Q: What does r2SCAN+rVV10 with HSE06 band edges give for hexagonal V2AlC(0001) on an orthorhombic CsCuO(110) substrate (remark: this method failed a lab check: a barrier's change between two metals on one substrate)?
A: The Schottky barrier height for electrons is 1.58 eV and the Schottky barrier height for holes is 0.61 eV.

Q: What does DFT-PBEsol give for TiHfSi in P4/nmm, tetragonal?
A: The lowest zone-center optical phonon frequency (negative if imaginary) is 108.3 cm-1, the e-ph resistivity at 300 K (I ∥ ab) is 28.34 μΩ-cm, the c-axis ρe-ph at 300 K is 54.54 μΩ-cm, the electron-phonon interaction constant lambda is 0.441 and the electron mean free path λ (300 K) is 3.864 nm.

Q: What does r2SCAN+D4 give for Ta6TeSe2 in C2/m, monoclinic?
A: The area-normalized exfoliation energy is 21.9 meV/Å^2 and the exfoliation energy excluding the vdW contribution is 7.09 meV/Å^2.

Q: What does r2SCAN+rVV10 give for BiPbS2F in P4/nmm, tetragonal?
A: The principal component of the electric field gradient at the fluorine site is 0.70 ×10²¹ V/m² and the asymmetry parameter η of the F EFG tensor is 0.00.

Q: What does DFT-r2SCAN give for γ''-NbNi3 in I4/mmm (+1% uniaxial strain along [001])?
A: The lowest zone-center optical phonon frequency (negative if imaginary) is 175.7 cm-1.

Task: estimate the r2SCAN+U result for Bi2FeAlO6 in R3.
Answer: mean Bi on-site force constant 182 N/m, mean Fe on-site force constant 244 N/m, mean Al on-site force constant 263 N/m and mean O on-site force constant 175 N/m

Q: What does DFT-r2SCAN give for amorphous Fe84B11Co5 (remark: a learned potential made the glass)?
A: The harmonic specific heat at 500 K is 0.467 J g⁻¹ K⁻¹ and the harmonic specific heat at 600 K is 0.473 J g⁻¹ K⁻¹.

Q: What does DFT-r2SCAN give for the (001) surface of Ga2Ti2O7 in P21/c?
A: The surface ionization energy is 7.98 eV.

Q: What does r2SCAN+rVV10 shifted to the HSE06 gap give for C11H20AuClN2 in C2/c, monoclinic?
A: The 589 nm refractive index for polarization 28° off the c-axis is 1.60, the principal refractive index at 589 nm (45° from a) is 1.73 and the refractive index n along [010] at λ = 589 nm is 1.78.

Task: estimate the r2SCAN+rVV10 result for rhombohedral NiS(11-20)/trigonal SiO2(01-11).
Answer: closest atomic contact across the interface 1.63 angstrom

Task: estimate the r2SCAN with HSE06 band edges result for Pr on Ag's site in AgMnO4 in P21/c.
Answer: non-4f unpaired-electron count for net charge +2 0.00, non-4f unpaired-electron count for net charge +1 1 and non-4f unpaired-electron count for net charge 0 2

Task: estimate the DFT-r2SCAN result for Ti4Ga5Sn in P4/m.
Answer: elastic constant C16 -3.5 GPa

Task: estimate the DFT-r2SCAN result for the AgLiF2 (11-20) surface in R-3m, rhombohedral.
Answer: surface energy per unit area 0.40 J/m²

Task: estimate the DFT-r2SCAN result for NbTaCu6Se8 in F-43m, cubic.
Answer: hull distance 0.0 meV atom⁻¹, cohesion energy 4.23 eV/atom, crystal density 5.88 g/cm^3 and formation energy with SOC -0.603 eV/atom

Q: What does r2SCAN+U and HSE06 give for La2ZnCoO6 in R-3?
A: The static k value is 26.5.

Q: What does DFT-r2SCAN give for LaYNi2Si2 in P-3m1?
A: The average Bader volume of La is 22.1 Å3, the average Bader volume of Y is 15.2 Å3, the average Bader volume of Ni is 18.2 Å3 and the average Bader volume of Si is 21.1 Å3.

Task: estimate the DFT-r2SCAN result for Cu4Zr3Si4 in Immm, orthorhombic.
Answer: square root of the per-axis mean-square displacement (MSD) of Zr at 0 K 0.036 angstrom, square root of the per-axis mean-square displacement (MSD) of Cu at 0 K 0.044 angstrom and square root of the per-axis mean-square displacement (MSD) of Si at 0 K 0.047 angstrom

Task: estimate the r2SCAN+rVV10 and r2SCAN result for C16H14K2N6O5 in C2, monoclinic.
Answer: elastic constant C44 8.6 GPa, elastic constant C55 8.5 GPa, elastic constant C66 2.3 GPa, elastic constant C15 -7.8 GPa, elastic constant C25 0.3 GPa and elastic constant C35 -0.8 GPa

Task: estimate the DFT-r2SCAN result for CaCo4P2 in P42/mnm.
Answer: average Ca Bader charge 1.33 e, average Co Bader charge 0.10 e and average P Bader charge -0.86 e

Q: What does r2SCAN+rVV10 give for Rb2SiTe3 in C2/m?
A: The m*_DOS (electrons) is 0.91 m₀, the electron effective density of states (Nc) at 300 K is 2.2e+19 cm⁻³, the energy offset of the second conduction band from the first is 1.09 eV, the hole effective mass mh* is 1.3 m₀, the density of states effective mass of holes is 1.3 m₀ and the NV (300 K) is 3.7e+19 cm⁻³.

Task: estimate the PET-OMat-S (machine-learned potential) result for GaNiPd2 in P4/mmm, tetragonal.
Answer: bulk modulus 162 GPa

Task: estimate the DFT-HSE06 result for the Zn2CuAg (100) surface in I-4m2, tetragonal (5.6 Å slab).
Answer: theoretical band gap Eg 0.00 eV

Task: estimate the DFT-HSE06 result for O-site N in yttrium-oxygen glass (40 at.% Y and 60 at.% O) (site-averaged) (remark: this method failed its lab check; a learned potential made the glass).
Answer: effective Hubbard U in charge state 0 -0.22 eV

Q: What does DFT-r2SCAN give for GaLi3SiO5 in Pna21, orthorhombic (600 K)?
A: The phonon frequency below which 50% of the heat is carried for a grain size of 100 nm is 85 cm-1 and the phonon frequency below which 90% of the heat is carried for a grain size of 100 nm is 219 cm-1.